Calculated properties

[PBEsol] TiTaGe (space group P6̄2m): conventional cell volume (Z = 3) = 143.6 Å³
[r2SCAN] TlGa₃La₄ (space group Pmm2): conventional cell volume = 235.5 Å³, number of atoms in the cell = 8, volume per atom = 29.44 Å³
[HSEsol] ordered WTiGe₀.₅Si₃.₅ (space group P4mm): unit cell volume (12 atoms) = 163.0 Å³
[PET-OMat-S+D3(BJ) (machine-learned potential)] SbN (space group C2/m): conventional cell volume (Z = 4) = 245.3 Å³
[PBE+D3(BJ)] AlAuF₄ (space group Cmmm): unit cell volume (Z = 2) = 172.9 Å³
[r2SCAN] ScO2 (space group Immm): volume of the conventional unit cell (Z = 4) = 132.0 Å³
[LDA] BaSbO₃ (space group C2/m): cell volume (Z = 4) = 299.4 Å³
[MACE-MPA-0 (machine-learned potential)] Ni₄ZrMg (space group F4̄3m): cell volume V (24 atoms) = 324.2 Å³